Computed values

Formula  Symmetry  Method  Result
Ag2CdS2  P21/c  r2SCAN+rVV10  cell volume (10 atoms) 202.4 Å³
tetragonal Fe4Al5  P4/m  r2SCAN  unit cell volume (9 atoms) 120.5 Å³
Cd2PbGeAs4  I-4  r2SCAN  unit cell volume 442.0 Å³; number of formula units Z 2
Fe7Co  Pmmm  PBEsol  unit cell volume (Z = 1) 87.25 Å³; volume per atom 10.91 Å³